Simulation summary

r2SCAN run on ScRhCuGa (F-43m) finished: unit cell volume = 237.0 Å³, number of formula units Z = 4
OFR2 run on MgPt5P (P4/mmm) finished: unit cell volume (7 atoms) = 105.4 Å³, volume per atom = 15.05 Å³